CuAu5Ag4 (space group P2/m, monoclinic) by r²SCAN+rVV10 -> cell volume V 165.3 Å³, number of formula units Z 1, volume per atom 16.53 Å³
ScBi2AlO6 (space group R3) by DFT (PBEsol) -> cell volume V (hexagonal axes) 389.5 Å³, number of formula units Z 3
GaB3As4 (space group P-43m) by DFT (PBE) -> cell volume V 129.8 Å³, number of atoms in the cell 8
Zn3CdMgS5 (space group R3m, rhombohedral) by BLYP -> cell volume V (hexagonal axes, 30 atoms) 701.0 Å³
Th2Cu (space group I4/mcm) by SevenNet-0 (machine-learned potential) -> cell volume V (Z = 4) 306.9 Å³
L12 InAg3 by optB88-vdW -> cell volume V (Z = 1) 75.50 Å³
VFeTl2S4 (space group P4222, tetragonal) by r2SCAN meta-GGA -> cell volume V (Z = 2) 391.8 Å³
Föppl-structure lithium peroxide by PBE0 -> cell volume V 63.92 Å³, number of formula units Z 2
Zn2SrBaO4 (space group Amm2, orthorhombic) by optB88-vdW -> cell volume V 238.0 Å³, number of formula units Z 2
L1₂-ordered AgPt3 by DFT (PBEsol) -> cell volume V 61.14 Å³, number of formula units Z 1
AlIr2Ta (space group P4/mmm, tetragonal) by DFT (PBEsol) -> cell volume V 57.94 Å³, number of formula units Z 1
Ta3W (space group Cmmm, orthorhombic) by HSE06 hybrid DFT -> cell volume V (Z = 2) 139.3 Å³
MoNb2CN2 (space group Amm2, orthorhombic) by DFT (PBEsol) -> cell volume V 126.7 Å³, number of atoms in the cell 12, volume per atom 10.56 Å³
O (space group I4/mmm) by BEEF-vdW -> cell volume V 48.19 Å³, number of atoms in the cell 4
Y6Te2S (space group C2/m) by DFT (PBEsol) (remark: doubtful: the cell's symmetry or starting geometry may have kept it from a lower structure) -> cell volume V 519.8 Å³, number of atoms in the cell 18
NbSc4Na3O6N2 (space group R-3m, rhombohedral) by r²SCAN+rVV10 -> cell volume V (hexagonal axes) 543.8 Å³, number of formula units Z 3